Crystal, Symmetry, System, Method, Result
Fe4CoB3, Cmcm, -, r²SCAN+DMFT at 600 K with a fixed double counting, "magnetic ions' share of the states at the poorer edge of the gap by DMFT, taken as 0 if there is no gap or a wide band sets it 0.00 %"
monoclinic GaMnCr4, "C2/m, No. 12", -, r²SCAN, volume 14 Å³ per atom
rhombohedral SnSc2Se4, "R-3m, No. 166", -, "r²SCAN+rVV10 with the gap of HSE06, with independent particles", film's extinction coefficient k at 365 nm 2.57; film's refractive index n at 365 nm 4.09
tetragonal CsAuCl3(001)/cubic Ar(100) interface, -, -, r²SCAN+rVV10, work of separation 0.0255 J/m²; shortest distance across 4.46 Å; interface dipole -0.0733 eV
tetragonal Cu8Cd, "I4/mmm, No. 139", -, r²SCAN, density of states within about 0.2 eV of the Fermi level 0.290 states/eV per atom; shear modulus (Hill average) 46.31 GPa; Young's modulus (Hill average) 125.5 GPa; elastic constant C11 222.8 GPa; elastic constant C12 80.14 GPa; elastic constant C13 129.3 GPa
cubic LaMg(110)/orthorhombic V2B3(111) interface, -, -, r²SCAN+rVV10, work of separation 2.90 J/m²; shortest distance across 2.27 Å; contact potential -1.46 eV
Zn5SeS4, I-4m2, holes, r²SCAN with spin–orbit coupling, highest power factor over relaxation time (300 K) 8.6 ×10¹⁰ W/(m K² s); highest power factor over relaxation time (600 K) 28 ×10¹⁰ W/(m K² s); highest power factor over relaxation time (900 K) 51 ×10¹⁰ W/(m K² s)
orthorhombic BiO4I, "Pca2_1, No. 29", -, r²SCAN+rVV10, energy above hull 0.0 meV/atom; cohesive energy 3.43 eV/atom; density 7.52 g/cm³; formation energy with spin-orbit coupling -0.768 eV/atom